DFT results

## ZrCo3Ga2 [P-3m1]
DFT-r2SCAN results
volume: 13.2 Å³ per atom

## ZrOsSi [#62]
DFT-r2SCAN results
volume: 16.2 Å³ per atom